First-principles data

Compound  Symmetry  Theory  Remark  Result
Ag$_3$CrH$_6$  C2/m, monoclinic  PBEsol+SOC  another spin order may be lower  magnetic moment 2.99 μB per formula unit
Sn4Ge3As2Te7  Cm  r2SCAN+rVV10  -  total magnetic moment 0.00 μB per formula unit
Gd$_2$GaAl$_5$  Cmcm, orthorhombic  PBE+U  another spin order may be lower  total spin moment 14.51 μB/formula unit
indium vanadate-I  -  DFT (r2SCAN)  -  total magnetic moment per formula unit 0.00 μB
LaMnSi$_2$  Cmcm, orthorhombic  r2SCAN+rVV10  other calculations of this phase find no net moment  net moment 2.02 μB/formula unit
Cd2Mn3O8  C2/m  r2SCAN+U  -  net magnetic moment 9.00 μB per formula unit
Eu$_2$PCl  R-3m, rhombohedral  r2SCAN+rVV10  -  total magnetic moment 14.0 μB per formula unit
CrRh$_4$CuGa$_2$  P4/mmm, tetragonal  r2SCAN+rVV10  -  total magnetic moment 0.00 μB per formula unit
AlB2-type uranium diboride  -  HSE06+D3  in its own antiferromagnetic order  total magnetic moment 0.00 μB/formula unit
CoNiPt$_2$  P4/mmm, tetragonal  DFT (r2SCAN)  -  total magnetic moment 3.73 μB per formula unit
MgHg$_4$SeS$_4$  P1, triclinic  r2SCAN+rVV10  -  total magnetic moment 0.00 μB/formula unit
Ca$_5$Ni$_9$As$_7$  P-6, hexagonal  DFT (PBE)  -  total spin moment 0.00 μB/formula unit
GdMnNiCu$_3$  Amm2, orthorhombic  DFT (r2SCAN)  -  total spin moment per formula unit 3.63 μB
VNbO$_4$  P2$_1$/m, monoclinic  hybrid DFT (HSE06)  another spin order may be lower  net moment 2.00 μB/formula unit
MgWO$_4$ (magnesium tungstate)  Pbcn, orthorhombic  r2SCAN+rVV10  -  magnetic moment 0.00 μB/formula unit
Nb$_2$Ni$_3$RhZn$_2$  Pn-3m, cubic  DFT (r2SCAN)  -  magnetic moment 0.00 μB/formula unit